Formula  Symmetry  System  Functional  Remark  Filled surface-state position with respect to the VB maximum [eV]  Isotropic part of the surface stress tensor (positive for tension) [N/m]
uranium vanadium oxide (UV3O10)  No. 2  (001) facet, outermost layer O, subsurface O  r2SCAN+U  -  0.52  1.1
sodium neodymium selenide (NaNdSe2)  No. 166  (10-11) facet, outermost layer half a plane of Na, subsurface Se  r2SCAN+rVV10  4f levels left out  0.16  0.0